* YAgSeS (space group P2$_{1}$), T = 300 K: r2SCAN phonon frequency at 50% of cumulative κ$_{lat}$ (grain size 100 nm) 49 cm-1, phonon frequency at 90% of cumulative κ$_{lat}$ (grain size 100 nm) 148 cm-1